YScHf (space group Cmcm) by r²SCAN → bulk resistivity times mean free path along the axis where the product is largest 31.6 ×10⁻¹⁶ Ω m²
Sc4GeCBi (space group Cmcm, #63) by r²SCAN → bulk resistivity times mean free path along the axis where the product is largest 28.0 ×10⁻¹⁶ Ω m²